LaAg2TeO6 in P2_1/c, no. 14 by r²SCAN -> average QTAIM charge of Ag 0.81 e, average QTAIM charge of La 2.22 e, average QTAIM charge of Te 3.41 e, average QTAIM charge of O -1.21 e
La3N2S in P-3m1 by r²SCAN -> average QTAIM charge of La 1.70 e, average QTAIM charge of N -1.85 e, average QTAIM charge of S -1.39 e